Computed values

WGe2 (Pnma) | revTPSS | unit-cell volume (12 atoms): 185.6 Å³ | volume per atom: 15.47 Å³
HgZn4Te3Se2 (P1) | r2SCAN+rVV10 | unit cell volume (10 atoms): 268.9 Å³
Ag2Al (P2_1/m) | DFT (PBEsol) | conventional cell volume: 97.34 Å³ | number of atoms in the cell: 6
Ba2Hf3O8 (Cmmm) | DFT (PBE) | volume of the conventional unit cell: 379.3 Å³ | number of formula units Z: 2
Zr3TiBi2P2 (P3m1) | DFT-LDA | volume of the conventional unit cell: 161.4 Å³ | number of formula units Z: 1 | volume per atom: 20.18 Å³
Zn4SeS2Te (I-4) | DFT (PBEsol) | volume of the unit cell: 351.1 Å³ | number of formula units Z: 2
CaCuGe3 (P2/m) | r2SCAN meta-GGA | unit cell volume (10 atoms): 192.3 Å³
HfZrZn12In2 (I4/mmm) | HSE06 hybrid DFT | cell volume V (32 atoms): 551.5 Å³
Ba3ScCa2O9 (P-3m1) | CHGNet 0.3.0 (machine-learned potential) | volume of the unit cell (15 atoms): 252.2 Å³ | volume per atom: 16.81 Å³
K2Pt3Ge4 (I4/mmm) | r2SCAN+rVV10 | unit-cell volume: 393.3 Å³ | number of atoms in the cell: 18
WTa2 (Fmmm) | DFT (PBEsol) | unit cell volume (Z = 4): 202.4 Å³ | volume per atom: 16.86 Å³
galena (lead sulfide) | DFT (PBE) | cell volume V: 216.9 Å³ | number of formula units Z: 4
ErCuOS (R-3m) | r2SCAN meta-GGA | cell volume (hexagonal axes): 359.0 Å³ | number of formula units Z: 6 | volume per atom: 14.96 Å³
KBN (P-6) | r2SCAN meta-GGA | conventional cell volume (9 atoms): 271.1 Å³
KPuV2O8 (C2/m) | r2SCAN+U | volume of the unit cell (24 atoms): 418.6 Å³
PbAl2ZrO6 (I-42m) | DFT (PBEsol) | conventional cell volume (20 atoms): 205.5 Å³ | volume per atom: 10.28 Å³
Ti3NbN (Pm-3m) | r2SCAN meta-GGA | unit cell volume (5 atoms): 72.36 Å³
Cs2RbTaS2Se2 (P2) | DFT (PBEsol) | unit-cell volume (Z = 2): 582.7 Å³ | volume per atom: 36.42 Å³
Nd2BeO3 (Immm) | DFT (PBEsol) | cell volume: 152.0 Å³ | number of atoms in the cell: 12
RbLi11TaSb3S16 (P21) | r2SCAN+rVV10 | volume of the conventional unit cell: 1469 Å³ | number of atoms in the cell: 64
Au3Ag2In2 (P-1) | r2SCAN meta-GGA | unit cell volume (7 atoms): 130.8 Å³
lutetium iodide (P6_3/m) | SevenNet-0+D3(BJ) (machine-learned potential) | unit-cell volume: 340.0 Å³ | number of formula units Z: 2
VMnIr2 (P4/mmm) | r2SCAN meta-GGA | cell volume (Z = 1): 55.24 Å³
CsK3F4 (Pm-3m) | r2SCAN meta-GGA | unit cell volume (8 atoms): 171.9 Å³
RbBr2 (C2/m) | HSE06 hybrid DFT | unit cell volume (12 atoms): 530.3 Å³
LiMgAuS2 (Pccm) | r2SCAN meta-GGA | cell volume (Z = 2): 201.0 Å³
Ti3PtN (I4/mcm) | r2SCAN+rVV10 | unit-cell volume (20 atoms): 270.2 Å³
Sc4Ni3Pb4 (R3) | r2SCAN meta-GGA | cell volume (hexagonal axes, 33 atoms): 742.8 Å³
In2BiSb (I-42d) | r2SCAN+rVV10 | volume of the unit cell: 579.4 Å³ | number of formula units Z: 4
Ga2TeSe (Cm) | PBE+D3(BJ) | cell volume: 212.6 Å³ | number of formula units Z: 2
Li2EuGeS4 (I-42m) | r2SCAN+rVV10 | volume of the unit cell: 323.0 Å³ | number of formula units Z: 2 | volume per atom: 20.19 Å³
CaCo4B (P6/mmm) | r2SCAN meta-GGA | unit-cell volume (12 atoms): 151.0 Å³ | volume per atom: 12.58 Å³